Simulation summary

With r2SCAN+U+rVV10, we obtain for CuSr2O2IBr (I4mm, No. 107) a mean Bader charge (Sr) of 1.56 e, a mean Bader charge (Cu) of 1.05 e, a mean Bader charge (O) of -1.32 e, a mean Bader charge (I) of -0.74 e and a mean Bader charge (Br) of -0.78 e.

With r2SCAN+U, we obtain for V3SrNa2O9 (P2_1/c, No. 14) an electron density of states mass of 12 m_e, an effective density of conduction states at 300 K of 1e+21 per cm³, a distance to the next conduction band of its spin of 0.00 eV, a hole mass of 40 m_e, a hole density of states mass of 15 m_e and an effective density of valence states at 300 K of 1.5e+21 per cm³.

With r2SCAN+rVV10 with HSE06 band edges, we obtain for SiC(110) (F-43m) with a Cr(110) (Im-3m) overlayer (remark: this method failed a lab check: a barrier's change between two metals on one substrate) an electron barrier of 0.38 eV and a hole barrier of 1.85 eV. Experimentally, Cr on SiC has a Schottky barrier for electrons of 1.2 eV (300 K, n-type; average where reported values spread).

With r2SCAN meta-GGA, we obtain for GdMoO4Cl (C2/m) a net magnetic moment of 0.00 μB/atom.

Calculations on tulameenite (CuPt2Fe) with r2SCAN meta-GGA yield a plasma frequency of 6.72 eV, a rms Fermi velocity of 6.75 ×10⁵ m/s, a resistivity times mean free path of 8.30 ×10⁻¹⁶ Ω m², a lowest plasma frequency of 5.86 eV, a highest plasma frequency of 7.12 eV and a resistivity times mean free path along best axis of 6.95 ×10⁻¹⁶ Ω m².

With r2SCAN meta-GGA, we obtain for HfSc4P5 (Immm, No. 71) an interband ε2 (0.5 eV) of 16, an interband ε2 (0.75 eV) of 6.2, an interband ε2 (1 eV) of 7.3, an interband ε2 (1.25 eV) of 8.7, an interband ε2 (1.5 eV) of 9.2 and an interband ε2 (2 eV) of 11.

With r2SCAN+rVV10, we obtain for Ag3At2Cl (Imm2) an electrons per atom (filled shells, Ag 4d) of 9.9, a band centre from the valence band top (filled shells, Ag 4d) of -3.23 eV, an electrons per atom (filled shells, At 6p) of 5.4, a band centre from the valence band top (filled shells, At 6p) of -2.50 eV, an electrons per atom (filled shells, Cl 3p) of 5.6 and a band centre from the valence band top (filled shells, Cl 3p) of -3.68 eV.

With r2SCAN meta-GGA, we obtain for Fe10Mo2Y (Immm, No. 71) a magnetisation of 1.52 T and a spin polarisation at Fermi level of -28 %. Experiment gives Fe10Mo2Y (ThMn12 type, I4/mmm) a saturation moment per atom of 1.31 μB (average per 3d transition metal atom).